First-principles data

Within PBEsol+SOC, Ag4 Ni1 Pd1 (Pmmm) (at the lattice parameters of PtPdAg<sub>4</sub>) is found to have a theoretical electronic band gap of 0.00 eV.